Computed values

Crystal & Symmetry & Theory & Remark & Result \\
\hline
SnO & Cmc21 & MACE-MPA-0+D3(BJ) (machine-learned potential) & doubtful: it relaxed to a cell whose proportions differ from the given one's by over 8% & unit cell volume 289.9 Å³; number of formula units Z 8 \\
Ru8CaSr7F48 & P-1 & r2SCAN & - & volume of the conventional unit cell 814.7 Å³; number of formula units Z 1 \\
NiCo2Fe2 & I4mm & MACE-MPA-0 (machine-learned potential) & - & volume of the unit cell 114.1 Å³; number of formula units Z 2 \\
InZrN2 & R-3m & MACE-MPA-0 (machine-learned potential) & - & unit cell volume (hexagonal axes, 12 atoms) 155.4 Å³ \\
Pt2Ta & I4/mmm & PBEsol & - & volume of the conventional unit cell (6 atoms) 95.54 Å³ \\
B2 AuY & - & PBEsol & - & unit cell volume (Z = 1) 43.98 Å³ \\
Pd6FeMn & P4/mmm & SevenNet-l3i5 (machine-learned potential) & - & unit cell volume (Z = 1) 120.0 Å³ \\
CsCl-type AuSc & - & HSE06+D3 & - & unit cell volume (2 atoms) 37.00 Å³; volume per atom 18.50 Å³ \\
SrRbAs & Pnma & r²SCAN+rVV10 & - & unit cell volume (Z = 4) 421.4 Å³ \\
TaYO4 & P-4m2 & PBE & - & unit cell volume 70.09 Å³; number of atoms in the cell 6 \\
Ru9W2Mo & P-3m1 & PET-MAD-S 1.6 (machine-learned potential) & - & unit-cell volume 168.9 Å³; number of atoms in the cell 12 \\
NaSrAu4 & F-43m & r2SCAN & - & volume of the unit cell (24 atoms) 514.8 Å³; volume per atom 21.45 Å³ \\
NiPtHf2Si4 & Pm & AM05 & - & volume of the unit cell (8 atoms) 115.7 Å³ \\
CoWP & P-62m & PBEsol & - & unit cell volume (9 atoms) 107.1 Å³ \\
Ga5PAs2Sb2 & Cm & MACE-MPA-0 (machine-learned potential) & - & cell volume V (20 atoms) 506.1 Å³; volume per atom 25.30 Å³ \\
TiCd6O8 & Fm-3m & TM & - & volume of the unit cell (60 atoms) 814.5 Å³; volume per atom 13.57 Å³ \\